## monoclinic Cu2GeS3 (space group Cc)
Boltzmann equation in the hybrid HSE06 results
ratio of the best direction's lattice thermal conductivity to the worst's at 300 K by the Boltzmann equation in HSE06: 1.27
lattice thermal conductivity in its worst direction at 300 K by the Boltzmann equation in HSE06: 3.52 W/(m K)
mean width of the phonons, as a share of their frequency, in HSE06 at 300 K: 4.3 %
mean lattice thermal conductivity at 300 K by the Boltzmann equation in HSE06: 3.90 W/(m K)
experimental value: thermal conductivity = 1.2 W/(m K) (polycrystal, 298 K)

## wolframite-type manganese(II) molybdate
Boltzmann equation in the hybrid HSE06 results
remark: without scattering by spins
ratio of the best direction's lattice thermal conductivity to the worst's at 300 K by the Boltzmann equation in HSE06: 3.06
lattice thermal conductivity in HSE06 at 300 K in the worst direction: 1.56 W/(m K)
mean lattice thermal conductivity at 300 K by the Boltzmann equation in HSE06: 3.10 W/(m K)